Calculated properties

r2SCAN run on hexagonal V3Pd4 (P6/mmm) finished: cell volume = 98.49 Å³, number of formula units Z = 1
PBE+U run on rhombohedral Ba2EuSm4O9 (R3) finished: cell volume (hexagonal axes, 48 atoms) = 868.3 Å³, volume per atom = 18.09 Å³
r2SCAN run on rhombohedral CoPtO2 (R-3m) finished: cell volume (hexagonal axes, 12 atoms) = 122.8 Å³
Stillinger-Weber (force field) run on monoclinic Cd3HgTe4 (Cm) finished: cell volume (16 atoms) = 542.5 Å³
r2SCAN+rVV10 run on Ag3PSe4 (I-42m) finished: cell volume = 394.7 Å³, number of atoms in the cell = 16
PBEsol run on hexagonal Al3P2As (P63mc) finished: cell volume = 254.7 Å³, number of formula units Z = 2
HSE06 run on orthorhombic Co4ZrTaSi4 (Cmmm) finished: cell volume (20 atoms) = 253.8 Å³
PBEsol run on tetragonal Rh2Co3 (I4/mmm) finished: cell volume = 117.7 Å³, number of atoms in the cell = 10